DFT results

| crystal | system | theory | remark | result |
|---|---|---|---|---|
| NbN/AlGaN2 (000-1) | - | r2SCAN with HSE06 band edges | this method failed its lab check | Schottky barrier height for electrons 1.89 eV; Schottky barrier height for holes 2.29 eV |
| α-FeSi2/CdS (10-10) | - | r2SCAN with HSE06 band edges | this method failed a lab check: a barrier's change between two contacts on one III–V crystal; this method failed a lab check: a barrier's change between two nitrides or other such compounds on Si or Ge | Schottky barrier height for electrons 0.25 eV; Schottky barrier height for holes 1.91 eV |
| Nb3Se4/SiGe (110) | - | r2SCAN with HSE06 band edges | this method failed its lab check | Schottky barrier height for electrons 0.45 eV; Schottky barrier height for holes 0.58 eV |
| PtGe2 on ZnO(10-10) | - | r2SCAN with HSE06 band edges | this method failed its lab check | Schottky barrier height for electrons 0.22 eV; Schottky barrier height for holes 2.28 eV |
| YSi/GaAs (001) | - | r2SCAN with HSE06 band edges | this method failed a lab check: a barrier's change between two contacts on one III–V crystal; this method failed a lab check: a barrier's change between two nitrides or other such compounds on Si or Ge | Schottky barrier height for electrons 0.326 eV; Schottky barrier height for holes 0.900 eV |
| Ta2C/AlN (0001) | - | r2SCAN with HSE06 band edges | this method failed its lab check | Schottky barrier height for electrons 1.69 eV; Schottky barrier height for holes 3.92 eV |
| GdSi2/Ge (111) | - | r2SCAN with HSE06 band edges | 4f levels left out | Schottky barrier height for electrons 0.44 eV; Schottky barrier height for holes 0.22 eV |
| MoP (0001)/Ba3MgNb2O9 (0001) | - | r2SCAN+rVV10 with HSE06 band edges | this method failed a lab check: a barrier's change between two metals on one substrate | Schottky barrier height for electrons 0.254 eV; Schottky barrier height for holes 4.00 eV |
| ZrSi/Si (110), with segregated Sn | - | r2SCAN with HSE06 band edges | this method failed its lab check | Schottky barrier height for electrons 0.38 eV; Schottky barrier height for holes 0.74 eV |
| ZrS (001)/GeSe (100) | - | r2SCAN+rVV10 with HSE06 band edges | this method failed a lab check: a barrier's change between two metals on one substrate | Schottky barrier height for electrons 0.175 eV; Schottky barrier height for holes 1.16 eV |
| Fm-3m LaTe(100) on P-3m1 Sm2O2S(0001) | - | r2SCAN+rVV10 with HSE06 band edges | this method failed a lab check: a barrier's change between two metals on one substrate; 4f levels left out | Schottky barrier height for electrons 0.654 eV; Schottky barrier height for holes 3.28 eV |
| GdB2/β-Ga2O3 (001) | - | r2SCAN with HSE06 band edges | this method failed its lab check; 4f levels left out | Schottky barrier height for electrons -0.04 eV; Schottky barrier height for holes 4.23 eV |
| Rh2Si/InP (110) | - | r2SCAN with HSE06 band edges | this method failed a lab check: a barrier's change between two contacts on one III–V crystal; this method failed a lab check: a barrier's change between two nitrides or other such compounds on Si or Ge | Schottky barrier height for electrons 0.16 eV; Schottky barrier height for holes 1.17 eV |
| Pt (111)/Ba3As2O8 (0001) | - | r2SCAN+rVV10 with HSE06 band edges | this method failed a lab check: a barrier's change between two metals on one substrate | Schottky barrier height for electrons 4.00 eV; Schottky barrier height for holes 2.27 eV |
| LuSi/Si (110), with segregated Zn | - | r2SCAN with HSE06 band edges | this method failed its lab check | Schottky barrier height for electrons 0.49 eV; Schottky barrier height for holes 0.63 eV |
| ZrNi/N-terminated diamond (110) | - | r2SCAN with HSE06 band edges | this method failed its lab check | Schottky barrier height for electrons 2.56 eV; Schottky barrier height for holes 2.74 eV |
| Y0.9Mg0.1O1.45 on top of 4H-SiC | - | r2SCAN with hybrid band edges | a learned potential made the glass; this method failed a lab check: barrier for electrons | ΔEc (barrier for electrons) -0.118 eV |
| Co2MnSi (110)/SnO (001) | - | r2SCAN+rVV10 with HSE06 band edges | this method failed a lab check: a barrier's change between two metals on one substrate | Schottky barrier height for electrons -0.203 eV; Schottky barrier height for holes 0.445 eV |
| TaRu (110)/AlGa3N4 (010) [wurtzite (11-20)] | - | r2SCAN+rVV10 with HSE06 band edges | this method failed a lab check: a barrier's change between two metals on one substrate | Schottky barrier height for electrons 1.34 eV; Schottky barrier height for holes 2.39 eV |
| W5Si3 (101)/Si2N2O (110) | - | r2SCAN+rVV10 with HSE06 band edges | this method failed a lab check: a barrier's change between two metals on one substrate | Schottky barrier height for electrons 3.91 eV; Schottky barrier height for holes 2.74 eV |
| Lu/Ge (111) | - | r2SCAN with HSE06 band edges | - | Schottky barrier height for electrons 0.25 eV; Schottky barrier height for holes 0.40 eV |
| TiRe (110)/MgS (100) | - | r2SCAN+rVV10 with HSE06 band edges | this method failed a lab check: a barrier's change between two metals on one substrate | Schottky barrier height for electrons 0.43 eV; Schottky barrier height for holes 3.40 eV |
| SiTe2 (10-10)/ZnTe (110) | - | r2SCAN+rVV10 with HSE06 band edges | this method failed a lab check: a barrier's change between two metals on one substrate | Schottky barrier height for electrons 1.62 eV; Schottky barrier height for holes 0.412 eV |
| Fm-3m Au(111) on P63/mmc InGaO3(0001) | - | r2SCAN+rVV10 with HSE06 band edges | this method failed a lab check: a barrier's change between two metals on one substrate | Schottky barrier height for electrons -0.0888 eV; Schottky barrier height for holes 3.39 eV |
| Mg/CdS (10-10) | - | r2SCAN with HSE06 band edges | this method failed a lab check: a barrier's change between two contacts on one III–V crystal; this method failed a lab check: a barrier's change between two nitrides or other such compounds on Si or Ge | Schottky barrier height for electrons -0.18 eV; Schottky barrier height for holes 2.34 eV |
| La impurity at the Ni site of the NiSi2(001)/Si(001) heterointerface | 1.69×10¹⁴ cm⁻² | DFT-HSE06 | another sort of site lies lower; the Fermi level reaches a band edge; a lone dopant may differ; an idealized interface; the same calculation in r2SCAN failed its lab check | n-type SBH -0.03 eV; φB,p 1.18 eV |
| LaB6/O-terminated diamond (110) | - | r2SCAN with HSE06 band edges | this method failed its lab check | Schottky barrier height for electrons 1.79 eV; Schottky barrier height for holes 3.50 eV |
| Al2Sr2O5 on top of GaN | - | r2SCAN with hybrid band edges | a learned potential made the glass; this method failed a lab check: barrier for electrons | ΔEc (barrier for electrons) 2.009 eV |
| Ag (110)/K2SiF6 (110), lattice match 3 | - | r2SCAN+rVV10 with HSE06 band edges | this method failed a lab check: a barrier's change between two metals on one substrate | Schottky barrier height for electrons 3.59 eV; Schottky barrier height for holes 6.61 eV |
| Ir (111)/ZnAl2S4 (110) | - | r2SCAN+rVV10 with HSE06 band edges | this method failed a lab check: a barrier's change between two metals on one substrate | Schottky barrier height for electrons 1.66 eV; Schottky barrier height for holes 1.75 eV |
| V3Sb (110)/AlP (110) | - | r2SCAN+rVV10 with HSE06 band edges | this method failed a lab check: a barrier's change between two metals on one substrate | Schottky barrier height for electrons 0.57 eV; Schottky barrier height for holes 1.70 eV |
| PtSb (10-11)/ZnTe (110) | - | r2SCAN+rVV10 with HSE06 band edges | this method failed a lab check: a barrier's change between two metals on one substrate | Schottky barrier height for electrons 1.26 eV; Schottky barrier height for holes 0.77 eV |